Computed values

Ti$_{4}$MnPd$_{3}$ (P4/mmm) by PET-OMat-S (machine-learned potential) => cell volume per atom 15.1 Å³ per atom